DFT results

With WC, we obtain for Ge substituting for Sn (8-fold site) in In5Ga2Sn4 (space group C2/m) (1 in 12) an electronic DOS in a window of about ±0.4 eV centered on the Fermi energy of 0.462 states/eV per atom.
With HSE06+D3(BJ), we obtain for HfTiV₂Se₂Te₆ (space group #1) (cell parameters taken from HfTiZr₂Se₂Te₆) an electronic DOS in a window of about ±0.4 eV centered on the Fermi energy of 0.326 states/eV per atom, a spin polarisation in the vicinity of the Fermi level of 26.47 % and a highest spin moment of any atom of 1.914 Bohr magnetons.